Crystal, Symmetry, Functional, Result
Y6Bi5Te, C2/m, GGA-PBEsol, cell volume (Z = 2) 719.7 Å³
Pd3Ag, Cmmm, DFT-LDA, cell volume (Z = 2) 116.8 Å³; volume per atom 14.61 Å³
TaZnGaGe, I-4m2, HISS, cell volume 123.4 Å³; number of atoms in the cell 8; volume per atom 15.43 Å³
Pb2Si4CGe5, P3m1, r²SCAN+rVV10, cell volume 258.9 Å³; number of atoms in the cell 12